Calculated properties

r2SCAN run on BaSiH6 (R-3m, #166) (remark: the crystal is unstable) finished: energy to give off H2 = 0.26 eV per molecule